With DFT (PBEsol), we obtain for Cu2Ga2TeSe3 (C2) an average linear CTE at 300 K of 7.927 ppm/°C, a Grüneisen γ(300 K) of 0.910, an isobaric heat capacity Cp at T = 300 K of 190.96 J/(mol K) and an entropy S at T = 298.15 K of 298.88 J/(mol K).

With r2SCAN meta-GGA, we obtain for B2 RuGa an average linear CTE at 300 K of 10.82 ppm/°C, a Grüneisen γ(300 K) of 2.499, an isobaric heat capacity Cp at T = 300 K of 49.34 J/(mol K) and an entropy S at T = 298.15 K of 65.60 J/(mol K).

With r2SCAN meta-GGA, we obtain for chalcopyrite CuGaSe2 an average linear CTE at 300 K of 9.006 ppm/°C, a Grüneisen γ(300 K) of 1.051, an isobaric heat capacity Cp at T = 300 K of 95.28 J/(mol K) and an entropy S at T = 298.15 K of 144.40 J/(mol K). Measurements on it find a linear thermal expansion coefficient of 13.1 10⁻⁶/K (chalcopyrite, along a, 300 to 670 K).

Calculations on Ti3SnO8 (C222) with r2SCAN meta-GGA yield an average linear CTE at 300 K of 3.512 ppm/°C, a Grüneisen γ(300 K) of 0.776, an isobaric heat capacity Cp at T = 300 K of 221.3 J/(mol K) and an entropy S at T = 298.15 K of 202.8 J/(mol K).